Within r2SCAN, Al$_3$CrHf$_2$ in P6$_3$/mmc (remark: metallic, and in good metals electrons carry most of the heat) is found to have a B/G of 1.26, a longitudinal wave velocity of 5.67 km s⁻¹, a shear sound velocity of 3.52 km s⁻¹, a mean sound velocity v$_m$ of 3.88 km s⁻¹, a Debye temperature T$_D$ of 448 K and a κ$_{ph}$,min of 1.1 W/m-K. RuScSb$_2$ in P4/nmm was studied in r2SCAN (remark: metallic, and in good metals electrons carry most of the heat), where its B/G equals 2.16, its longitudinal wave velocity equals 4.40 km s⁻¹, its shear sound velocity equals 2.35 km s⁻¹, its mean sound velocity v$_m$ equals 2.63 km s⁻¹, its Debye temperature T$_D$ equals 283 K and its κ$_{ph}$,min equals 0.66 W/m-K. manganese(III) carbonate (Mn$_2$(CO$_3$)$_3$) in P1 was studied in r2SCAN+U, where its B/G equals 1.87, its longitudinal wave velocity equals 4.64 km s⁻¹, its shear sound velocity equals 2.59 km s⁻¹, its mean sound velocity v$_m$ equals 2.88 km s⁻¹, its Debye temperature T$_D$ equals 366 K and its κ$_{ph}$,min equals 0.99 W/m-K. Ir$_2$Nb in I4$_1$/amd was studied in r2SCAN (remark: metallic, and in good metals electrons carry most of the heat), where its B/G equals 2.10, its longitudinal wave velocity equals 5.40 km s⁻¹, its shear sound velocity equals 2.91 km s⁻¹, its mean sound velocity v$_m$ equals 3.25 km s⁻¹, its Debye temperature T$_D$ equals 390 K and its κ$_{ph}$,min equals 1.0 W/m-K.